| formula | symmetry | theory | mean linear thermal expansion at 300 K [ppm/K] | mean linear thermal expansion from 300 to 1000 K [ppm/K] | fully quasi harmonic thermal expansion at 300 K [ppm/K] | mean Gruneisen parameter at 300 K | thermal pressure at 300 K [MPa/K] | zero point swelling [% of volume] |
|---|---|---|---|---|---|---|---|---|
| Mo2Gd2O7 | I41/a, #88 | r2SCAN+U | 9.2 | 10.3 | 9.9 | 2.03 | 5.2 | 0.61 |